Within PBEsol, In7P2As2Sb3 [R3m] (ε_[0001] = -2.4%, uniaxial) is found to have a lowest optical phonon at the zone centre (negative if imaginary) of 21.18 cm⁻¹. MnGe2I6 [C2/m] (cell parameters taken from MgGe2I6) was studied in r²SCAN+rVV10, where its lowest optical phonon at the zone centre (negative if imaginary) equals 37.89 cm⁻¹. YLu3C2F4 [Cm] was studied in r2SCAN, where its lowest optical phonon at the zone centre (negative if imaginary) equals 96.31 cm⁻¹, its mean electronic relative permittivity equals 5.791 and its long-wavelength refractive index (mean over directions) equals 2.406. Sc8Zr2ZnHg [I4/mmm] (+2% uniaxial strain along [110], other dimensions held) was studied in r2SCAN, where its lowest optical phonon at the zone centre (negative if imaginary) equals 58.31 cm⁻¹. Within PBEsol, PbCdSn2Se4 [C2/m] (biaxially strained by -1.5% in the (010) plane) is found to have a lowest optical phonon at the zone centre (negative if imaginary) of 50.80 cm⁻¹. Within MACE-MPA-0 (machine-learned potential), BaPtBiO6 [P312] (+1% uniaxial deformation along [11-20], cell otherwise fixed) is found to have a lowest optical phonon at the zone centre (negative if imaginary) of 72.84 cm⁻¹. Within HSE06, silicon arsenide [I4mm] (cell parameters taken from GeAs) is found to have a lowest optical phonon at the zone centre (negative if imaginary) of 169.7 cm⁻¹. Cu2HgSiS4 [Pc] (+1.5% [001]/[010] shear strain) was studied in CHGNet 0.3.0 (machine-learned potential), where its lowest optical phonon at the zone centre (negative if imaginary) equals 23.33 cm⁻¹. Within MACE-MPA-0 (machine-learned potential), CaMg2Pd3 [P4/mmm] is found to have a lowest optical phonon at the zone centre (negative if imaginary) of 70.60 cm⁻¹. Within PBEsol, magnesium silicide [Fm-3m] is found to have a lowest optical phonon at the zone centre (negative if imaginary) of 259.3 cm⁻¹. dichlorodifluoromethane [Fdd2] was studied in HSE06+D3(BJ), where its lowest optical phonon at the zone centre (negative if imaginary) equals 23.76 cm⁻¹. Rh3Ag2Sb [P-3m1] (biaxially strained by +1.2% in the (0001) plane) was studied in PET-OMAD-S (machine-learned potential), where its lowest optical phonon at the zone centre (negative if imaginary) equals 78.22 cm⁻¹.